Crystal  Space group  Theory  Calculated bandgap energy [eV]
NbS  I41md  HSE  0.0
CaLaH5  I4_1md  HSE  1.6